a calculation of effective masses (r²SCAN on HSE06's structure, without spin-orbit coupling) run on PZT 25/75 in I4mm finished: density-of-states mass of the electrons = 3.69 mₑ, density-of-states mass of the holes = 1.04 mₑ, mean hole mass = 0.62 mₑ, electrons' least distance to the next band, among the states near their edge = 0.42 eV, electron mass in the lightest direction = 0.80 mₑ, distance from the electrons' edge to the other spin's = 0.00 eV